First-principles data

Formula	Symmetry	Functional	Width of the photon-energy range with hyperbolic dispersion [eV]	Average interband dielectric loss factor ε″ over the 800–2500 nm band
Nb2PdIn	Pmma, orthorhombic	r2SCAN meta-GGA	0.00	48
BaPdGa3	I4mm	r2SCAN meta-GGA	0.00	37
Zn3GaAl	P63mc, hexagonal	r2SCAN meta-GGA	0.00	113
La2RhIn6Sn2	P4/mmm, tetragonal	r2SCAN meta-GGA	0.00	46